Task: estimate the r²SCAN result for Sc₂MnGe₂ (C2/m, no. 12).
Answer: density of states at the Fermi level 0.31 per eV per atom

Q: What does PBE+D3 give for BaDy₂CuO₅ (Pnma, no. 62)?
A: The formation energy is -2.78 eV/atom.

Task: estimate the r²SCAN result for CmSi₂ (I4₁/amd, no. 141).
Answer: ε2 at 3 eV excluding the intraband (Drude) term 16 and ε2 at 5 eV excluding the intraband (Drude) term 11

Task: estimate the r²SCAN result for Cu₂MgSiTeSe₃ (Cm, no. 8).
Answer: stiffness matrix element C44 34.7 GPa, stiffness matrix element C55 34.6 GPa, stiffness matrix element C66 15.9 GPa, stiffness matrix element C15 1.3 GPa, stiffness matrix element C25 -0.5 GPa and stiffness matrix element C35 1.2 GPa

Q: What does r²SCAN give for Fe₃Si (Pm3̄m, no. 221)?
A: The ħω_p is 5.58 eV, the Fermi velocity vF (rms) is 5.34 ×10⁵ m/s, the resistivity–mean free path product (ρλ) is 9.23 ×10⁻¹⁶ Ω m² and the spin polarization of the current is 60 %.

Q: What does EAM (force field) give for AgAl₅ (P2/m, no. 10)?
A: The bulk modulus K is 91 GPa.

Q: What does r²SCAN with spin–orbit coupling give for AgMnOTe (P4/nmm, no. 129)?
A: The m_orb(Te) for M ∥ c is 0.000 μB.

Task: estimate the r²SCAN with spin–orbit coupling result for electron carriers in SrSiN₂ (P2₁/c, no. 14).
Answer: largest ratio of power factor to scattering time at 300 K with a thermopower of at least 100 μV/K in magnitude 3.3 ×10¹⁰ W/(m K² s)

Task: estimate the r²SCAN+rVV10 result for amorphous Hf53Si47 oxide (remark: a learned potential made the glass; this method failed its lab check; its conductivities tend to be low).
Answer: 600 K thermal conductivity by the Allen-Feldman (AF) method 0.766 W/(m K)

Q: What does HSE06 give for NH₄CuWSe₄ (P1, no. 1)?
A: The theoretical band gap is 1.74 eV.

Task: estimate the HSE06 result for K₄BaTeBr₄ (I4/m, no. 87).
Answer: volume per atom 39.2 Å³ per atom

Q: What does LDA give for TiNbSe4 (P2/m)?
A: The N(E) within ~0.2 eV of EF is 0.489 states/eV per atom.

Task: estimate the r²SCAN result for Sr2NiPd4Ge3 (P-4m2).
Answer: occupation n_3d per Ni atom 8.9, barycentre of the filled part of the Ni 3d band referenced to the Fermi energy -1.38 eV, occupation n_4d per Pd atom 9.3, barycentre of the filled part of the Pd 4d band referenced to the Fermi energy -3.52 eV, occupation n_4s per Ge atom 1.5 and barycentre of the filled part of the Ge 4s band referenced to the Fermi energy -8.82 eV

Task: estimate the r²SCAN with HSE06 band edges result for the N_S defect in Cu₂Ga₂Se₃S (C2, no. 5).
Answer: charge-state transition level (0/1-) referenced to the VBM 0.05 eV and charge-state transition level (0/1-) under the CBM 1.49 eV

Task: estimate the r²SCAN+rVV10 result for GaAsSeS₃ (P1, no. 1) (at a temperature of 600 K).
Answer: intragrain lattice thermal conductivity along a for a grain size of 100 nm 1.2 W/(m K), intragrain lattice thermal conductivity along b for a grain size of 100 nm 1.2 W/(m K) and lattice contribution to the thermal conductivity along c within one grain of size 100 nm 1.5 W/(m K)

Q: What does r²SCAN give for HfTi₂Pd₄As₄ (Pm, no. 6)?
A: The Hf 5d projected DOS at the Fermi level (states/eV per Hf atom) is 0.14, the Ti 3d projected DOS at the Fermi level (states/eV per Ti atom) is 0.39, the Pd 4d projected DOS at the Fermi level (states/eV per Pd atom) is 0.072, the As 4s projected DOS at the Fermi level (states/eV per As atom) is 0.004 and the As 4p projected DOS at the Fermi level (states/eV per As atom) is 0.072.

Task: estimate the GGA-PBEsol result for Ni5SiAs (P4/mmm) (-0.5% uniaxial strain along [001]).
Answer: lowest ω_opt(Γ) (< 0 if imaginary) 149.2 cm⁻¹

Q: What does r²SCAN give for the Sn_Ga defect (next to 3 As and 1 P) in ordered GaP₀.₁₂₅As₀.₈₇₅ (I4̄2m, no. 121) (1-in-16 replacement)?
A: The theoretical width of the largest electronic gap close to EF is 0.844 eV and the theoretical highest occupied to lowest unoccupied eigenvalue gap is 0.000 eV.

Q: What does r²SCAN give for NdBO₃ (Pnma, no. 62) (at a temperature of 300 K)?
A: The median phonon MFP for thermal transport is 19 nm, the median phonon group velocity (heat-carrying modes) is 3.0 km/s and the median relaxation time τ of the heat carriers is 5.4 ps.

Q: What does r²SCAN+rVV10 shifted to the HSE06 gap give for RbAuUTe3 (Cmcm)?
A: The theoretical absorption onset relative to the band gap is 0.43 eV, the 589 nm absorption coefficient due to k-conserving transitions is 6.4 per μm and the ideal solar cell efficiency η (thickness L = 0.5 μm, direct absorption) is 20.2 %.

Task: estimate the r²SCAN result for the Hg_Tl defect in a sheet of CaTlI₃ (1-in-6 replacement).
Answer: net μ_spin per cell 1 μB and maximum atom-resolved spin moment 0.379 μB

Q: What does r²SCAN give for CuGa₃P₂Se₂ (P4̄m2, no. 115)?
A: The position of the strongest infrared absorption band is 359 cm⁻¹, the maximum IR mode intensity is 630 km/mol, the ΣI_IR is 1863 km/mol and the highest polar LO phonon frequency is 384 cm⁻¹.

Task: estimate the r²SCAN+rVV10 result for Cr4VTe8 (P-3m1).
Answer: magnetic moment at the V site 2.00 μB

Q: What does r²SCAN+rVV10 give for Rb₄Zr₆CCl₁₈ (C2/m, no. 12)?
A: The occupation n_4p per Rb atom is 6.0, the occupied Rb 4p band center relative to the valence band maximum is -10.60 eV, the occupation n_4d per Zr atom is 2.8, the occupation n_2p per C atom is 3.3, the occupied C 2p band center relative to the valence band maximum is -3.17 eV and the occupation n_3p per Cl atom is 5.5.